DFT results

DFT-r2SCAN predicts that 155Gd Mössbauer spectroscopy of La15GdO24 (C2) has a Gd IS (vs. SmPd3 source) of 0.53 mm/s, a quadrupole coupling eQV_zz at the Gd site of -4.68 mm/s, an EFG tensor eigenvalue V_zz for Gd of -10.6 ×10²¹ V/m² and a quadrupole asymmetry parameter for gadolinium of 0.14.

DFT-r2SCAN gives 155Gd Mössbauer spectroscopy of GdMgCuAs2 (P3m1) a Gd IS (vs. SmPd3 source) of 0.58 mm/s, a quadrupole coupling eQV_zz at the Gd site of 0.40 mm/s, an EFG tensor eigenvalue V_zz for Gd of 0.91 ×10²¹ V/m² and a quadrupole asymmetry parameter for gadolinium of 0.09.